Computed values

Q: What does r2SCAN+rVV10 give for ZrRhSb [F-43m, no. 216]?
A: The unit cell volume is 247.3 Å³ and the number of formula units Z is 4.

Task: estimate the r2SCAN result for Sc4GaS3 [I4/mmm, no. 139].
Answer: unit cell volume 296.6 Å³, number of formula units Z 2 and volume per atom 18.54 Å³

Task: estimate the r2SCAN result for Ti4BiSb [Cmmm].
Answer: unit cell volume (12 atoms) 225.2 Å³ and volume per atom 18.77 Å³

Task: estimate the r2SCAN+SOC result for Na2ThP2 [P-3m1, no. 164].
Answer: cell volume V (Z = 1) 122.8 Å³

Task: estimate the WC result for MnRh2 [C2/m, no. 12] (remark: not the ground state).
Answer: unit cell volume 159.9 Å³ and number of formula units Z 4

Q: What does r2SCAN+rVV10 give for Lu2AlInO6 [P21/c, no. 14]?
A: The unit cell volume (20 atoms) is 222.2 Å³.

Q: What does HSE06 give for Hf5W2 [R-3m, no. 166]?
A: The unit cell volume (hexagonal axes, 21 atoms) is 433.4 Å³.

Task: estimate the r2SCAN result for CsKNaP [P-3m1, no. 164].
Answer: unit cell volume 280.1 Å³ and number of formula units Z 2

Task: estimate the r2SCAN result for Pt5Zn3 [Cmmm, no. 65].
Answer: cell volume 232.2 Å³ and number of formula units Z 2

Q: What does r2SCAN+rVV10 give for SiNI [Pca21, no. 29]?
A: The unit cell volume (Z = 4) is 252.6 Å³ and the volume per atom is 21.05 Å³.

Task: estimate the HSEsol result for Ga8Al7BiAs8P8 [P1].
Answer: volume of the conventional unit cell 698.6 Å³, number of formula units Z 1 and volume per atom 21.83 Å³

Task: estimate the LDA result for MgZnO2 [P3m1].
Answer: unit cell volume 46.53 Å³ and number of formula units Z 1